linear response in PBEsol gives HfTiZn in I4mm an EPC constant λ of 0.60.
linear response in PBEsol gives Li₃Ga₄ in P-4m2 an EPC constant λ of 0.32.
linear response in PBEsol predicts that NaPo in P6₃/mmc has an EPC constant λ of 0.74.
linear response in PBEsol predicts that Li₂MoAgB₄ in P-6m2 has an EPC constant λ of 0.41.
linear response in PBEsol predicts that Hf2BBi in P63/mmc has an EPC constant λ of 0.41.
linear response in PBEsol predicts that LiScIrSn in F-43m has an EPC constant λ of 0.39.
linear response in r2SCAN gives Y2GeSi2 in Immm an EPC constant λ of 0.34.
linear response in PBEsol predicts that ThTl₃ in Pm-3m has an EPC constant λ of 0.40.
linear response in r2SCAN predicts that TaGa₃ in I4/mmm has an EPC constant λ of 0.15.
linear response in PBEsol predicts that CaAu in Cmcm has an EPC constant λ of 0.30.
linear response in PBEsol gives Nb₂BN in Cmcm an EPC constant λ of 0.49.